trigonal HfSiC2 in P3m1, #156 / MACE-MPA-0+D3(BJ) (machine-learned potential) / unit-cell volume (Z = 2) 104.1 Å³ / volume per atom 13.01 Å³